DFT results

I-42d AgInS2(110) on Pnma PrScO3(100) by r2SCAN+rVV10 with HSE06 band edges (remark: 4f levels left out) -> ΔE_v (AgInS₂ relative to PrScO₃) 1.62 eV, ΔE_c (AgInS₂ relative to PrScO₃) -3.00 eV
magnesium manganese selenide MgMnSe₂ (R3m, no. 160) by r2SCAN+rVV10 shifted to the HSE06 gap -> n_∞ 2.22, electronic part of the relative permittivity (ε_el) 4.94, RI at 589 nm 2.34, long-wavelength birefringence 0.045, birefringence at a wavelength of 589 nm 0.067, Abbe number (ν_d) 13